Calculations on α-Bi4(P2Se6)3 with r2SCAN+rVV10 yield a volume of the conventional unit cell (Z = 2) of 1505 Å³ and a volume per atom of 26.88 Å³. Calculations on KPd3Si2 in Imma, No. 74 with DFT-r2SCAN yield a volume of the conventional unit cell (24 atoms) of 421.0 Å³. Calculations on Co8GeSi7 in R3, No. 146 with SevenNet-l3i5 (machine-learned potential) yield a volume of the conventional unit cell (hexagonal axes) of 531.9 Å³, a number of formula units Z of 3 and a volume per atom of 11.08 Å³. Calculations on Cs5Rb4AuO in Cmcm, No. 63 with DFT-r2SCAN yield a volume of the conventional unit cell (Z = 4) of 3278 Å³. With DFT-PBEsol, we obtain for Sc2GaN3 in P-3m1, No. 164 a volume of the conventional unit cell (6 atoms) of 63.57 Å³. With DFT-r2SCAN, we obtain for Sc2SbSe in Fd-3m, No. 227 a volume of the conventional unit cell of 1461 Å³ and a number of formula units Z of 16. Calculations on Tm2InTe in Cmcm with r2SCAN+rVV10 yield a volume of the conventional unit cell of 432.2 Å³ and a number of atoms in the cell of 16. Calculations on TiWMoAl in F-43m, No. 216 with EAM (force field) yield a volume of the conventional unit cell (Z = 4) of 271.4 Å³.